Calculated properties

Q: What does LDA give for a P(S) center (site 6 of 8) in ordered Cd₀.₁₂₅Zn₀.₈₇₅S [Pm, monoclinic] (1 in every 16 substituted) (remark: doubtful)?
A: The total magnetic moment per cell is 0.333 μ_B and the largest local spin magnetic moment μ_spin is 0.169 μ_B.

Q: What does r2SCAN+rVV10 give for a neutral v(Fe) center (site 2 of 2) in LaFe₂Si [R3m, rhombohedral] (32-atom host supercell) (remark: doubtful)?
A: The total magnetic moment per cell is 28.39 μ_B.

Q: What does PBEsol give for an In(Pb) center (site 1 of 2) in Pb₃SnO₆ [R3̄, rhombohedral] (8.33% In substitution) (remark: doubtful: the moment doesn't fit the electron count, so bands are partly filled on this k-mesh)?
A: The total magnetic moment per cell is 0.724 μ_B and the largest local spin magnetic moment μ_spin is 0.026 μ_B.

Q: What does r2SCAN+D3(BJ) give for a neutral v(Br) center in PdSe₆Br₂ [P1̄, triclinic] (27-atom host supercell)?
A: The total magnetic moment per cell is 1 μ_B and the largest local spin magnetic moment μ_spin is 0.482 μ_B.

Q: What does r²SCAN give for a Hg(In) center in ordered Sc₀.₅In₀.₂₅Ga₀.₂₅N [R3m, rhombohedral] (1 in every 4 substituted)?
A: The total magnetic moment per cell is 1 μ_B and the largest local spin magnetic moment μ_spin is 0.166 μ_B.

Task: estimate the r²SCAN result for a neutral v(As) center in ordered In₀.₂₅Ga₀.₇₅P₀.₇₅As₀.₂₅ [Amm2, orthorhombic] (32-atom host supercell).
Answer: total magnetic moment per cell 0.997 μ_B and largest local spin magnetic moment μ_spin 0.101 μ_B

Q: What does r²SCAN give for a Fe(Cd) center in wurtzite CdS (1 in every 18 substituted)?
A: The total magnetic moment per cell is 4 μ_B and the largest local spin magnetic moment μ_spin is 3.446 μ_B.

Q: What does r²SCAN give for a Br(O) center in cubic BaZrO₃ (1 in every 24 substituted) (remark: doubtful)?
A: The total magnetic moment per cell is 0.248 μ_B and the largest local spin magnetic moment μ_spin is 0.029 μ_B.

Q: What does HSE06+D3(BJ) give for a neutral In vacancy (site 1 of 6) in In3Se2S [P3m1] (36-atom cell) (remark: doubtful)?
A: The total magnetic moment per cell is 1 μ_B.

Task: estimate the HSE12s result for a neutral v(Y) center in Y₃MnAl₃Ge₂ [P6̄2m, hexagonal] (27-atom host supercell) (remark: not the ground state; doubtful).
Answer: total magnetic moment per cell 10.71 μ_B

Q: What does PBEsol give for a Sn(Al) center (site 1 of 4) in NiCu₅Al₄ [P3m1, trigonal] (25% Sn substitution) (remark: doubtful)?
A: The total magnetic moment per cell is 0.215 μ_B and the largest local spin magnetic moment μ_spin is 0.217 μ_B.

Q: What does LDA give for As substituting for Se in MgIn2Se4 [P-42m] (1 in 16)?
A: The total magnetic moment per cell is 1 μ_B and the largest local spin magnetic moment μ_spin is 0.275 μ_B.

Task: estimate the rVV10 result for a Ge(As) center (5-fold site) in As₂S₃ [Pnma, orthorhombic] (6.25% Ge substitution).
Answer: total magnetic moment per cell 0.984 μ_B and largest local spin magnetic moment μ_spin 0.141 μ_B

Task: estimate the r2SCAN+rVV10 result for Sr substituting for Cs (5-fold site) in Cs3MnO3 [P1] (1 in 12).
Answer: total magnetic moment per cell 1 μ_B and largest local spin magnetic moment μ_spin 3.228 μ_B

Task: estimate the HSE06 result for Rh substituting for Sn in Cu2ZnSnS4 [I-4] (1 in 4) (remark: doubtful).
Answer: total magnetic moment per cell 1 μ_B and largest local spin magnetic moment μ_spin 0.754 μ_B

Q: What does PBEsol give for a neutral v(Al) center (site 2 of 3) in ordered AlP₀.₄Sb₀.₆ [I4̄m2, tetragonal] (50-atom host supercell)?
A: The total magnetic moment per cell is 0.962 μ_B and the largest local spin magnetic moment μ_spin is 0.069 μ_B.